First-principles data

Task: estimate the r2SCAN result for CuInSn [Fmm2].
Answer: density of states within about 0.4 eV of the Fermi level 0.333 states/eV per atom and energy relative to the P42/mmc order 1.631 meV/atom

Task: estimate the HSE06 result for a Rh_{Ir} center in Cu3Au-type TaIr3 (substitution level 1/24).
Answer: density of states within about 0.4 eV of the Fermi level 0.225 states/eV per atom

Task: estimate the PBEsol result for Cu substituting for Ca in CaTi2O4 [Cmcm] (1 in 6).
Answer: density of states within about 0.4 eV of the Fermi level 0.403 states/eV per atom

Q: What does HSE06 give for a neutral Ge vacancy in Zr2RuGe2 [P4/mbm] (30-atom cell)?
A: The density of states within about 0.4 eV of the Fermi level is 0.385 states/eV per atom.